Calculated properties

We ran DFT (r2SCAN) on HfTi2Pd4Sb4 (space group I-42m) and found that its Bader volume averaged over Hf sites is 14.7 Å3, its Bader volume averaged over Ti sites is 11.5 Å3, its Bader volume averaged over Pd sites is 22.4 Å3 and its Bader volume averaged over Sb sites is 27.8 Å3.